orthorhombic cesium perrhenate by r²SCAN+rVV10 => computed band gap 4.90 eV
LiAu$_{2}$PS$_{4}$ in I222, no. 23 by HSE06 => computed band gap 2.46 eV